Co2Ni5Pd2 (C2/m, No. 12) was studied in r2SCAN, where its volume per atom equals 11.7 Å3/atom.